With GGA-PBEsol, we obtain for antiperovskite SnY3C a lowest q = 0 optical phonon frequency ν_opt (minus sign if imaginary) of 105.6 cm⁻¹, a mean coefficient of linear thermal expansion at T = 300 K of 8.376 10⁻⁶/K, a Grüneisen parameter at 300 K of 1.318, a C_p at 300 K of 115.85 J/(mol K) and an entropy at 298.15 K of 164.95 J/(mol K).
With PET-MAD, by thermodynamic integration, we obtain for Rh6Sc2P (space group Fm-3m) a melting point predicted by a universal machine-learning interatomic potential of 1718 K, a uMLIP-predicted latent heat of melting of 224.1 kJ/mol and a ΔV/V on melting (uMLIP) of 2.6 %.
With first-order quasi-harmonic phonons in HSE06 (with r²SCAN's k-mesh correction), we obtain for ordered Ga0.25Al0.75N (space group P-43m) an α_L (directional avg., 300 K, HSE06) of 3.1 10⁻⁶/K, a mean linear thermal expansion coefficient from 300 to 1000 K calculated with HSE06 of 4.9 10⁻⁶/K, a mode-averaged Gruneisen parameter ⟨γ⟩ from HSE06 at T = 300 K of 0.79, a HSE06-calculated thermal pressure slope α_V·K_T at 300 K of 1.90 MPa/K, a HSE06 bulk modulus (Reuss average) at 300 K of 203.1 GPa and a heat capacity at constant pressure at 300 K by HSE06 of 31.2 J/(mol K).
Calculations on Hf4TiMo (space group Amm2) (at 2 GPa) with PBEsol+DMFT yield an electronic heat capacity coefficient of 17.700 mJ/(mol K²).
Calculations on Na2AuBi (space group Cmcm) with r²SCAN+rVV10 yield a phonon entropy S_ph(50 K) of 41.6 J/(mol K), a phonon entropy S_ph(100 K) of 89.6 J/(mol K), a phonon entropy S_ph(200 K) of 151.6 J/(mol K), a phonon entropy S_ph(298 K) of 190.0 J/(mol K), a phonon entropy S_ph(600 K) of 258.8 J/(mol K) and a phonon entropy S_ph(1000 K) of 309.6 J/(mol K).
Calculations on Fe3W2Si (space group P63/mmc) with PBEsol+DMFT yield an electronic heat capacity coefficient of 50.058 mJ/(mol K²).
Calculations on HgAgLi3 (space group C2/c) with r²SCAN yield a formation energy relative to the convex hull of 15 meV atom⁻¹, a cohesive energy E_c of 1.86 eV/atom, a DOS at the Fermi level of 0.30 per eV per atom, an unenhanced Sommerfeld coefficient γ of 3.55 mJ/(mol K²), a density of 6.53 g/cm3 and a SOC-corrected formation energy of -0.270 eV/atom.
Calculations on PtCuSr2O6 (space group I4/m) with r²SCAN yield a formation energy relative to the convex hull of 60 meV atom⁻¹, a cohesive energy E_c of 4.65 eV/atom, a DOS at the Fermi level of 0.38 per eV per atom, an unenhanced Sommerfeld coefficient γ of 8.9 mJ/(mol K²), a density of 7.25 g/cm3 and a SOC-corrected formation energy of -1.650 eV/atom.
Calculations on BiRu2Y6 (space group Immm) with r²SCAN yield a formation energy relative to the convex hull of 56 meV atom⁻¹, a cohesive energy E_c of 4.85 eV/atom, a DOS at the Fermi level of 0.68 per eV per atom, an unenhanced Sommerfeld coefficient γ of 14.40 mJ/(mol K²), a density of 6.50 g/cm3 and a SOC-corrected formation energy of -0.441 eV/atom.
Calculations on Cr2Rh6Ir (space group C2/m) with r²SCAN yield a formation energy relative to the convex hull of 46 meV atom⁻¹, a cohesive energy E_c of 5.30 eV/atom, a DOS at the Fermi level of 0.92 per eV per atom, an unenhanced Sommerfeld coefficient γ of 19.53 mJ/(mol K²), a density of 12.31 g/cm3 and a SOC-corrected formation energy of -0.106 eV/atom.
With PBEsol+DMFT, we obtain for VWS2Te2 (space group P3m1) (on the lattice of NbWS2Te2) an electronic heat capacity coefficient of 26.796 mJ/(mol K²).
With r²SCAN, we obtain for Al2Au4Mg3 (space group C2/m) a formation energy relative to the convex hull of 70 meV atom⁻¹, a cohesive energy E_c of 3.39 eV/atom, a DOS at the Fermi level of 0.27 per eV per atom, an unenhanced Sommerfeld coefficient γ of 5.67 mJ/(mol K²), a density of 9.47 g/cm3 and a SOC-corrected formation energy of -0.518 eV/atom.
Calculations on BaW4O12 (space group Im-3m) with r²SCAN, harmonic, at constant volume yield a r2SCAN harmonic phonon heat capacity at 298 K of 320 J/(mol K).
With r²SCAN, we obtain for Pt2V3Ta3 (space group Pmm2) a formation energy relative to the convex hull of 20 meV atom⁻¹, a cohesive energy E_c of 6.61 eV/atom, a DOS at the Fermi level of 0.68 per eV per atom, an unenhanced Sommerfeld coefficient γ of 12.72 mJ/(mol K²), a density of 14.31 g/cm3 and a SOC-corrected formation energy of -0.469 eV/atom.
With PBEsol+DMFT, we obtain for TiHf2O (space group Cc) an electronic heat capacity coefficient of 3.656 mJ/(mol K²).
With r²SCAN, we obtain for ScY (space group Pmma) a formation energy relative to the convex hull of 30 meV atom⁻¹, a cohesive energy E_c of 4.04 eV/atom, a DOS at the Fermi level of 0.84 per eV per atom, an unenhanced Sommerfeld coefficient γ of 3.98 mJ/(mol K²) and a density of 3.80 g/cm3.